First-principles data

- C6H12MnN8O2 in C2/c: r²SCAN+rVV10 shear modulus 6.9 GPa, Young's modulus 18.6 GPa, Poisson ratio 0.34, density 1.72 g/cm³, hydrostatic bulk modulus 18.5 GPa, universal anisotropy index 2.3
- GeSiTe3 in P-31m, at 300 K: r²SCAN+rVV10 frequency below which heat is carried (50%) 34 cm-1, frequency below which heat is carried (90%) 73 cm-1
- RhB in P63/mmc: r2SCAN unscreened plasma energy of free electrons 4.82 eV, least unscreened plasma energy over polarisations 4.57 eV, lowest plasmon 22.55 eV, interband onset 0.76 eV, sunlight absorbed by an opaque piece 52 %, daylight through a 10 nm film 33 %
- Ca2AlGeP in P21/m: r2SCAN rms displacement along one axis at 298 K (Ca) 0.118 Å, rms displacement along one axis at 298 K (Al) 0.102 Å, rms displacement along one axis at 298 K (Ge) 0.100 Å, rms displacement along one axis at 298 K (P) 0.110 Å
- melt-quenched amorphous 38.9Ta2O5-40.3SiO2-20.8HfO2 (mol%): r2SCAN (remark: a learned potential made the glass) static dielectric constant 11.624
- NaCuAsO4 in No. 82: r2SCAN lowest optical phonon at the zone centre (negative if imaginary) 102.3 cm⁻¹
- Ti2HfVGe2 (titanium hafnium vanadium germanide) in No. 115: r2SCAN (remark: without LO-TO splitting) highest zone-center phonon frequency 317 cm⁻¹
- Nb6C2N in No. 164: r2SCAN absorption of a small sphere in water (400 to 700 nm) 12 μm²/μm³, absorption of a small sphere in water (700 to 1350 nm) 4.3 μm²/μm³